Calculated properties

Q: What does PET-OMat-S (machine-learned potential) give for cubic indium nitride?
A: The unit-cell volume is 128.8 Å³, the number of formula units Z is 4 and the volume per atom is 16.10 Å³.

Q: What does SCAN+rVV10 give for ordered Ge0.125Si0.875 [Cmm2]?
A: The unit-cell volume (16 atoms) is 340.6 Å³.

Task: estimate the r2SCAN+D3(BJ) result for Ag2TeI6 [R-3].
Answer: unit cell volume (hexagonal axes, Z = 3) 964.7 Å³ and volume per atom 35.73 Å³

Q: What does DFT (r2SCAN) give for TiMo2Sn [I4/mmm]?
A: The cell volume is 135.5 Å³ and the number of atoms in the cell is 8.

Task: estimate the HSEsol result for Rb2PdAs2 [Cmcm].
Answer: unit-cell volume (Z = 4) 600.6 Å³

Task: estimate the DFT (LDA) result for Sc2InGaO6 [P-3m1].
Answer: unit cell volume (10 atoms) 118.6 Å³

Q: What does r2SCAN+rVV10 give for NaHoSnGeTe4 [P2/m]?
A: The volume of the conventional unit cell (Z = 2) is 488.2 Å³.

Q: What does r2SCAN+U give for Ba2NiPdO5 [Cmmm]?
A: The unit cell volume is 256.7 Å³ and the number of atoms in the cell is 18.

Q: What does AM05 give for C [Fd-3m]?
A: The unit cell volume (8 atoms) is 44.82 Å³.

Q: What does rev-vdW-DF2 give for HfTaSnS6 [P3m1]?
A: The unit-cell volume (9 atoms) is 191.8 Å³ and the volume per atom is 21.31 Å³.

Task: estimate the BEEF-vdW result for ErAu [Pm-3m].
Answer: unit cell volume 46.14 Å³ and number of formula units Z 1

Task: estimate the WC result for InAlPAs [P3m1].
Answer: unit cell volume 196.0 Å³ and number of atoms in the cell 8

Q: What does revPBE give for K2PbCuI6 [Fm-3m]?
A: The cell volume (Z = 4) is 1775 Å³.

Task: estimate the PET-OMat-S+D3(BJ) (machine-learned potential) result for marcasite FeS2 [Pnnm].
Answer: cell volume V (6 atoms) 79.02 Å³ and volume per atom 13.17 Å³

Task: estimate the r2SCAN+rVV10 result for TlSn3Te4 [Cmmm].
Answer: cell volume (Z = 2) 509.9 Å³

Task: estimate the DFT (r2SCAN) result for MgMoN2 [P-6m2].
Answer: unit cell volume (Z = 1) 39.24 Å³

Q: What does MACE-MPA-0 (machine-learned potential) give for CoNi2Si6 [C2/m]?
A: The unit cell volume (18 atoms) is 238.6 Å³ and the volume per atom is 13.25 Å³.

Task: estimate the rVV10 result for YbCl2 [P-3m1].
Answer: conventional cell volume (3 atoms) 81.69 Å³

Task: estimate the DFT (r2SCAN) result for Al4NP2Sb [Pmm2].
Answer: volume of the conventional unit cell (8 atoms) 152.7 Å³ and volume per atom 19.08 Å³

Q: What does EAM (force field) give for CoAgCu [Imm2]?
A: The volume of the conventional unit cell (Z = 2) is 82.08 Å³ and the volume per atom is 13.68 Å³.

Task: estimate the r2SCAN+rVV10 result for BiRuTaO7 [P2_1/c].
Answer: cell volume 503.6 Å³ and number of atoms in the cell 40

Task: estimate the r2SCAN+rVV10 result for TiPtZn [P4mm].
Answer: cell volume V (Z = 2) 88.13 Å³ and volume per atom 14.69 Å³

Q: What does SCAN+rVV10 give for Rb2MgCl2Br2 [I4/mmm]?
A: The unit cell volume (Z = 2) is 416.5 Å³ and the volume per atom is 29.75 Å³.

Task: estimate the hybrid DFT (HSE06) result for Hf2GeAs3 [P-4m2].
Answer: unit cell volume 111.0 Å³ and number of formula units Z 1

Task: estimate the r2SCAN+rVV10 result for L12 MnNi3 [Pm-3m].
Answer: cell volume V (4 atoms) 44.33 Å³

Q: What does DFT-PBE give for Sc4Ir7Sn6 [Im-3m]?
A: The unit cell volume is 635.8 Å³, the number of atoms in the cell is 34 and the volume per atom is 18.70 Å³.

Task: estimate the DFT-PBEsol result for Bi3InO [Pm-3m].
Answer: volume of the unit cell (Z = 1) 122.6 Å³

Task: estimate the MACE-MPA-0 (machine-learned potential) result for Sc2TaNbO8 [I-4].
Answer: volume of the conventional unit cell 271.3 Å³, number of formula units Z 2 and volume per atom 11.30 Å³

Q: What does r2SCAN+SOC give for NbSiAs [P4/nmm]?
A: The cell volume (Z = 2) is 97.20 Å³ and the volume per atom is 16.20 Å³.

Task: estimate the DFT (LDA) result for C34H28N4 [C2/m].
Answer: conventional cell volume 1133 Å³, number of formula units Z 2 and volume per atom 8.584 Å³

Q: What does DFT (LDA) give for Ni2Al2Si [P-3m1]?
A: The cell volume V is 62.75 Å³, the number of atoms in the cell is 5 and the volume per atom is 12.55 Å³.

Q: What does r2SCAN+U give for NiTiTeO6 [P4_2nm]?
A: The unit cell volume (Z = 2) is 193.5 Å³ and the volume per atom is 10.75 Å³.